Task: estimate the Boltzmann equation in r2SCAN result for ordered K<sub>0.5</sub>Na<sub>0.5</sub>BeSb (P-6m2) (temperature: 300, grain: 50).
Answer: mean lattice thermal conductivity at 300 K by the Boltzmann equation in r2SCAN 5.54 W/(m K), lattice thermal conductivity in its worst direction at 300 K by the Boltzmann equation in r2SCAN 1.05 W/(m K), ratio of the best direction's lattice thermal conductivity to the worst's at 300 K by the Boltzmann equation in r2SCAN 7.38, mean width of the phonons, as a share of their frequency, at 300 K by the Boltzmann equation in r2SCAN 2.2 %, share of the lattice thermal conductivity that is tunnelling between modes at 300 K by the Boltzmann equation in r2SCAN 1 % and lattice thermal conductivity in r2SCAN at 300 K in grains of 50 nm 3.2 W/(m K)

Task: estimate the r2SCAN meta-GGA result for Na<sub>7</sub>Mn<sub>2</sub>Cl<sub>8</sub>F<sub>3</sub> (R-3m).
Answer: density 2.49 g/cm³, energy above competing phases 55 meV/atom and cohesive energy 3.54 eV/atom